Computed values

## NbFeAs in #216
DFT (r2SCAN) results
K_0: 202 GPa

## Pr2SbO5F in P21/c
DFT (r2SCAN) results
O 2p orbital occupancy per atom: 5.0
barycentre of the filled part of the O 2p band referenced to the valence band edge E_v: -1.78 eV
F 2p orbital occupancy per atom: 5.5
barycentre of the filled part of the F 2p band referenced to the valence band edge E_v: -3.69 eV

## NaGdGe2O6 in #15
DFT (r2SCAN) results
ΔE_hull: 20 meV/atom
cohesive energy: 5.37 eV per atom
mass per unit volume: 5.02 g/cm3

## InGaTe3 in Cc
r²SCAN+rVV10 and r²SCAN results
remark: signs depend on the cell's orientation
piezoelectric coefficient e11: -0.19 C m⁻²
piezoelectric coefficient e12: 0.10 C m⁻²
piezoelectric coefficient e13: 0.01 C m⁻²
piezoelectric coefficient e15: -0.10 C m⁻²
piezoelectric coefficient e24: 0.06 C m⁻²
piezoelectric coefficient e26: 0.08 C m⁻²